1. ZrP2S8 [P-4n2]: r2SCAN+rVV10 C11 46.9 GPa, C12 17.9 GPa, C13 8.5 GPa, C33 18.7 GPa, C44 2.7 GPa, C66 11.8 GPa